crystal & space group & theory & bulk modulus [GPa] & experiment \\
\hline
chalcopyrite CuGaS2 & I-42d & HSEsol & 89 & bulk modulus 94 GPa (chalcopyrite) \\
Na$_8$Au$_2$Te$_5$Cl$_{30}$ & P$\bar{1}$ & DFT (r2SCAN) & 8 & - \\